| formula | space group | case | method | remark | surface ionization energy [eV] |
|---|---|---|---|---|---|
| RbK2TbV2O8 | #164 | (0001) face, terminated by half a layer of Rb over O, from the bulk band edges | r²SCAN | 4f levels left out | 6.2 |
| hafnium trisulphide | #63 | (130) face, terminated by S over S and HfS, from the bulk band edges | HSE | - | 6.2 |
| rubidium gadolinium sulfide RbGdS2 | #166 | (10-11) face, terminated by half a layer of Rb over S, from the bulk band edges | r²SCAN+rVV10 | - | 4.5 |
| copper molybdenum selenide Cu2MoSe4 | #121 | two-dimensional crystal, 2 layers | HSE12s | - | 6.0 |
| Cd2ZnS2Te | #156 | (11-20) face, 10.4 Å film | vdW-DF2 | - | 5.5 |
| intermetallic Cs2PdBi2 | #63 | (010) face | r²SCAN | - | 2.4 |
| CuMg2InS4 | I-42m | (001) surface, ending in half a plane of CuIn over 2 S, from the bulk band edges | HSE | - | 5.4 |
| Ag2ZnSiO4 | #7 | (011) face, terminated by half a layer of Ag over Ag and O, from the bulk band edges | r²SCAN | - | 5.5 |
| sodium calcium iridium hydride NaCaIrH6 | #216 | (110) face, terminated by 2 H over NaCaIrH2, from the bulk band edges | r²SCAN | - | 6.3 |
| high-temperature hexagonal barium aluminum oxide | - | (10-10) face, terminated by Ba2O2 over Al2O, from the bulk band edges | HSE | - | 5.8 |
| Ho2MgTiO6 | P21/c | (111) surface | r²SCAN | 4f levels left out | 6.7 |
| double perovskite Ba2YSbO6 | Fm-3m | (100) surface, ending in YSbO4 over O, from the bulk band edges | HSE | - | 6.2 |